Compound  Space group  Case  Theory  Result
Na2CoTeO6  Cc  -  r2SCAN+U  hole effective mass along b 14 mₑ; a-axis hole effective mass 25 mₑ
Er2RuIr3  P63/mmc  -  r²SCAN  crystallographic density Dx 16.08 g/cc; decomposition energy ΔEd (compound minus competing phases) -22 meV per atom; DOS at EF 0.76 per eV per atom
Ba3Y3ScTe8  R-3m  -  r2SCAN+rVV10  wavelength at the reflectance minimum 420 nm; R at the reflectance dip 24 %
SrSnSi  C2/m  -  HSE  calculated VBM–CBM gap 0.00 eV
BN  F-43m  (C_{N}–Be_{B}) defect complex  PBE0  pair binding energy ((Be_{B}-C_{N})^× formed from Be_{B}′ + C_{N}^•, positive if bound) 1.55 eV; pair binding energy ((Be_{B}-C_{N})′ formed from Be_{B}′ + C_{N}^×, positive if bound) 0.42 eV; pair binding energy ((Be_{B}-C_{N})′′ formed from Be_{B}′ + C_{N}′, positive if bound) -1.86 eV
Zn2GaPN4  P21  point defect Cu_{Ga}  r2SCAN, against HSE06's band edges  acceptor level position above Ev 1.21 eV; deepest-level depth for Cu 1.22 eV
MnPd7  Fm-3m  using the MnFe7 cell parameters  HSE  lowest ω_opt(Γ) (< 0 if imaginary) 112.8 cm⁻¹
HgC12N6H8Cl2  P-1  -  r2SCAN+rVV10  11 component of the elastic stiffness tensor in Voigt notation 35.4 GPa; 12 component of the elastic stiffness tensor in Voigt notation 12.9 GPa; 13 component of the elastic stiffness tensor in Voigt notation 12.1 GPa; 22 component of the elastic stiffness tensor in Voigt notation 15.4 GPa; 23 component of the elastic stiffness tensor in Voigt notation 10.4 GPa; 33 component of the elastic stiffness tensor in Voigt notation 19.2 GPa